We ran r2SCAN on Zr6AlSn in P-6m2 and found that its mean Bader charge (Zr) is 0.46 e, its mean Bader charge (Al) is -1.09 e and its mean Bader charge (Sn) is -1.66 e.
When C8H4MnO4 in P2/c is calculated with r2SCAN+rVV10, the elastic constant (C44) is 13.6 GPa, the elastic constant (C55) is 25.0 GPa, the elastic constant (C66) is 16.8 GPa, the elastic constant (C15) is 12.4 GPa, the elastic constant (C25) is 5.1 GPa and the elastic constant (C35) is 12.8 GPa.